crystal & space group & method & remark & net magnetic moment [μB/formula unit] \\
\hline
MnSiO$_{3}$ & C2/c & r²SCAN+U & - & 0.00 \\
SnFe$_{3}$S$_{2}$ & P6$_{3}$/mmc & r²SCAN+rVV10 & another spin order may be lower & 8.26 \\
AlCo$_{2}$Si & P4/mmm & LDA (VWN) & - & 0.97 \\
PbNi$_{2}$Dy$_{2}$ & P4/mbm & DFT-PBEsol & 4f moments left out & 0.00 \\
AlOF & P$\bar{6}$m2 & DFT-r2SCAN & - & 0.00 \\
K2VO(P2O7) & P4bm & r²SCAN+U & - & 0.00 \\
Mg$_{3}$SiO & P4/mbm & r²SCAN+rVV10 & - & 0.00 \\
Au$_{8}$Sc$_{6}$CaBaGe$_{8}$ & P3 & DFT-r2SCAN & - & 0.00 \\
Ho$_{2}$Cs$_{3}$F$_{9}$ & P6$_{3}$/mmc & DFT-HSE06 & 4f moments left out & 0.00 \\
BiMnSr$_{2}$O$_{6}$ & Fm$\bar{3}$m & DFT-r2SCAN & another spin order may be lower & 3.42 \\
CaYPt2 & P4/mmm & DFT-r2SCAN & - & 0.00 \\
NaK$_{5}$P$_{2}$ & P$\bar{6}$m2 & DFT-r2SCAN & - & 0.00 \\